## SbAsP2 [R3m], 121Sb Mössbauer spectrum
r²SCAN+rVV10 results
antimony isomer shift referenced to InSb: -2.54 mm/s
quadrupole coupling eQV_zz at the Sb site: 7.00 mm/s
EFG V_zz (Sb): -16.0 ×10²¹ V/m²
quadrupole asymmetry parameter for antimony: 0.00

## AlTaO4 [Pbcn]
r²SCAN results
avg. Bader charge (Al): 2.60 e
avg. Bader charge (Ta): 3.08 e
avg. Bader charge (O): -1.42 e

## CaIr2Zn2B [P4/mmm, #123]
r²SCAN results
shear modulus G: 80.2 GPa
modulus of elasticity in tension: 203 GPa
Poisson's ratio σ: 0.26
D_calc: 9.86 g cm⁻³
modulus of hydrostatic compression: 137 GPa
universal anisotropy factor A_U: 1.1

## LaRu2PN [Cmcm, #63]
r²SCAN results
high-energy cut-off of the phonon spectrum: 88 meV

## In4C [P2/c, #13]
r²SCAN results
heat of formation: 0.02 eV atom⁻¹

## MgGaCrO4 [P4122, #91]
Boltzmann equation in r²SCAN+U results
remark: without scattering by spins
lattice thermal conductivity anisotropy κ_max/κ_min at 300 K (r2SCAN+U, BTE): 1.01
lowest directional κ_L at 300 K (r2SCAN+U, phonon BTE): 48.00 W/(m·K)
average lattice thermal conductivity at 300 K (r2SCAN+U): 48.18 W/(m·K)

## CsKBa2Sb2 [P-3m1, #164], 1:1 superlattice
HSEsol results
CBM effective mass: 0.34 m_0

## monoclinic HfO2 [P21/c, #14], Hf-site Sc complexed with Hf-site Ca (Sc_Hf–Ca_Hf)
HSE06 results
binding energy of the complex (isolated defects minus complex) for E_F at midgap: -0.34 eV
binding energy of the complex (isolated defects minus complex) for E_F at the CBM: -0.34 eV